Computed values

formula & system & theory & remark & migration barrier in all three dimensions [eV] \\
\hline
zincblende indium phosphide & migration of the vanadium interstitial, triply positive, unpaired electrons: 2 & hybrid DFT (HSE06) & The program warned of excitonic_instability at the lowest form or on the highest hop, so an electronic state may not be the lowest & 1.27 \\